{"compound": "Al6As5Sb", "space_group": "C222", "system": "3 GPa", "method": "PBEsol", "lowest zone-center optical phonon frequency (negative if imaginary) [1/cm]": 69.44, "lattice thermal conductivity at 300 K, averaged over x, y and z [W/(m·K)]": 35.16, "directionally averaged lattice thermal conductivity at 300 K without isotope scattering [W/(m·K)]": 35.48}
{"compound": "Cs2WI6", "space_group": "Fm-3m", "method": "PBEsol", "mean density of states in a window of roughly ±0.2 eV centred on E_F [states/eV per atom]": 1.076, "modulus of rigidity (Hill average) [GPa]": 6.59, "Young's modulus (Voigt–Reuss–Hill average) [GPa]": 16.85, "c11 [GPa]": 18.48, "c12 [GPa]": 9.84, "c44 [GPa]": 8.75}
{"compound": "NbCr4Al", "space_group": "F-43m", "method": "r2SCAN", "remark": "metallic, and in good metals electrons carry most of the heat", "bulk-to-shear modulus ratio": 2.24, "longitudinal acoustic velocity [km/s]": 7.17, "transverse wave speed c_T [km/s]": 3.80, "Debye sound velocity v_D [km/s]": 4.24, "T_Debye [K]": 535, "minimum lattice contribution to the thermal conductivity [W/(m·K)]": 1.5}
{"compound": "Al27.8Si11.9O50.1N10.3 glass", "method": "r2SCAN", "remark": "a learned potential made the glass", "static dielectric constant": 8.843}
{"compound": "ZnIn2SnP4", "space_group": "I-42m", "system": "V(Zn)", "method": "DD-RSH-CAM", "remark": "further charges may be stable", "(2+/0) defect level above the top of the valence band [eV]": 0.61, "(2+/0) defect level below the bottom of the conduction band [eV]": 0.91, "(0/2-) defect level above the top of the valence band [eV]": 0.68, "(0/2-) defect level below the bottom of the conduction band [eV]": 0.84}
{"compound": "HoCuPb", "space_group": "P63mc", "method": "r²SCAN + spin-orbit coupling", "remark": "The undoped crystal's own electrons and holes change the coefficient by 10 μV/K or more up to 10²⁰ per cm³ at 300 K, up to 10²⁰ at 600 K and up to 10²¹ at 900 K, and the second set's often at heavier doping and lower temperature too. Those values, of which some even have their sign reversed, hang on the overlap, and on giving electrons and holes the same relaxation time. r2SCAN can close a real gap. In the DFT code and without spin-orbit coupling, HSE06 gives these bands no gap", "intrinsic conductivity normalised by the relaxation time τ at 300 K [×10¹⁸ per Ω m s]": 76, "intrinsic conductivity normalised by the relaxation time τ at 600 K [×10¹⁸ per Ω m s]": 76, "intrinsic conductivity normalised by the relaxation time τ at 900 K [×10¹⁸ per Ω m s]": 77}
{"compound": "RaSn(BO3)2", "space_group": "R-3", "method": "r2SCAN", "average Ra Bader charge [e]": 1.72, "average Sn Bader charge [e]": 2.70, "average B Bader charge [e]": 2.42, "average O Bader charge [e]": -1.54}
{"compound": "K3Ba6SbP2O3", "space_group": "C2/m", "method": "LDA", "electron effective mass m* [m0]": 0.17}
{"compound": "RbCl2F7", "space_group": "P-1", "method": "r2SCAN", "volume [Å³ per atom]": 16.7}
{"compound": "YBO2Se", "space_group": "Cmc21", "system": "V(Se), optimal growth conditions for forming the defect", "method": "r²SCAN with HSE06 band edges", "remark": "further charges may be stable", "E_form (E_F at midgap) [eV]": 3.34}
{"compound": "V12CrAl3", "space_group": "Pmmm", "method": "r2SCAN", "d_NN(V–V) [angstrom]": 2.31, "distance between the nearest vanadium and chromium atoms [angstrom]": 2.60, "distance between the nearest vanadium and aluminum atoms [angstrom]": 2.66}
{"compound": "Pd4Pt4Zn", "space_group": "I4/mmm", "method": "r2SCAN", "elastic modulus c11 [GPa]": 345, "elastic modulus c12 [GPa]": 132, "elastic modulus c13 [GPa]": 181, "elastic modulus c33 [GPa]": 267, "elastic modulus c44 [GPa]": 75.4, "elastic modulus c66 [GPa]": 33.7}
{"compound": "MnFeB3", "space_group": "Cmcm", "method": "r2SCAN", "maximum phonon frequency [1/cm]": 897, "DOS-weighted average phonon frequency ω_av [1/cm]": 460, "Debye temperature from the mean lattice vibrational frequency [K]": 883, "largest gap in the phonon spectrum [1/cm]": 98, "zero-point vibrational energy [meV atom⁻¹]": 85.6, "gravimetric heat capacity at constant volume (298 K) [J/(g K)]": 0.582}
{"compound": "BiGaV2S6", "space_group": "P21/m", "method": "r²SCAN+rVV10", "m_h* (∥ a) [m0]": 0.90, "b-axis hole effective mass [m0]": 2.2}
{"compound": "Bi2W2O9", "space_group": "Pbcn", "method": "r2SCAN", "spontaneous polarization [μC/cm²]": 0.0}
{"compound": "gallium arsenide", "system": "N interstitial migration, q = -1", "method": "HSE06", "E_mig for 3D diffusion [eV]": 1.73}